Compound	Symmetry	Case	Functional	Result
tetragonal YZnSn2	P4/nmm, #129	-	HSEsol	electronic DOS in a window of about ±0.2 eV centered on the Fermi energy 0.339 states/eV per atom
TiMo3	Fm-3m	-	LDA (VWN)+SOC	electronic DOS in a window of about ±0.2 eV centered on the Fermi energy 0.796 states/eV per atom; average band velocity magnitude at EF 5.678 10⁵ m/s
hexagonal Cu2Zn4GeSi	P-6m2, #187	in the Rh2Zn4GeSi lattice	PBEsol	electronic DOS in a window of about ±0.2 eV centered on the Fermi energy 0.313 states/eV per atom
tetragonal Ag2RhCu	P4mm, #99	in the Ir2RhCu lattice	TPSS	electronic DOS in a window of about ±0.2 eV centered on the Fermi energy 0.919 states/eV per atom; average band velocity magnitude at EF 3.294 10⁵ m/s